Simulation summary

GaAl₅As₆ [Pmm2, no. 25]
functional: DFT-HSE06
theoretical band gap: 2.09 eV

BaRuO₄ [I4₁/amd, no. 141]
functional: DFT-r2SCAN
theoretical band gap: 1.03 eV

Pr3Pd6Sb5 [Pmmn]
functional: DFT-r2SCAN
remark: 4f levels left out
theoretical band gap: 0.00 eV

CaVAsO₆ [P3̄1c, no. 163]
functional: DFT-r2SCAN
theoretical band gap: 1.97 eV

ZrHf₂N [P4/nmm, no. 129]
functional: HSE12s
theoretical band gap: 0.00 eV

CoO2 [Pbcn]
functional: r2SCAN+U
theoretical band gap: 0.00 eV

Hf₂LiNi₃Al₂ [P3m1, no. 156], keeping the Hf₂PdNi₃Al₂ lattice
functional: DFT-r2SCAN
theoretical band gap: 0.00 eV

WOF₄ [C2/c, no. 15], keeping the ReOF₄ lattice
functional: HISS
theoretical band gap: 7.06 eV

Sc4TiAs5 [I4/m], (110) surface, 11.9 Å film
functional: SCAN+rVV10
theoretical band gap: 0.00 eV

BiCu3Cr4O12 [Im-3]
functional: DFT-HSE06
theoretical band gap: 1.59 eV

NaAuI3 [C2/m], (100) surface, 11.0 Å film
functional: WC
theoretical band gap: 0.52 eV

PtNi₂Si₃(112̄0) surface [R3m, no. 160], film 5.6 angstroms in thickness
functional: HSE12
theoretical band gap: 0.00 eV

NiPO₄ [Cmcm, no. 63]
functional: DFT-HSE06
theoretical band gap: 0.00 eV

In₃GaTe₂Se₂ [R3m, no. 160], (0001)-plane biaxial strain: +2.4%
functional: HSE06+D3
theoretical band gap: 0.36 eV

Fe₂O₃ [Ia3̄, no. 206]
functional: r2SCAN+U
theoretical band gap: 2.12 eV
experiment: band gap = 1.9 eV (β)

ZrSn₂S₄Se₂ [P3m1, no. 156], under an applied pressure of 1 GPa
functional: B1WC
theoretical band gap: 1.34 eV

Sr3BN3 [P4/mmm]
functional: GW (G₀W₀@r2SCAN)
theoretical band gap: 1.59 eV

Mg2BeCd3Se6 [P3m1]
functional: TASK
theoretical band gap: 2.47 eV

La₂In₈Al [P4/mmm, no. 123]
functional: DFT-r2SCAN
theoretical band gap: 0.00 eV

LaMoN₃ [Ama2, no. 40], keeping the YMoN₃ lattice
functional: M06-2X
theoretical band gap: 4.87 eV

Ti₃RuRh₂ [P4/mmm, no. 123]
functional: DFT-HSE06
theoretical band gap: 0.00 eV

Li2ZnMn3O8 [P213]
functional: r2SCAN+U
theoretical band gap: 2.22 eV

SrCaRh₄Sn₄ [Cmmm, no. 65]
functional: HSE12s
theoretical band gap: 0.00 eV

C14H8Cl2N2O [P-1]
functional: DFT-HSE06
theoretical band gap: 3.97 eV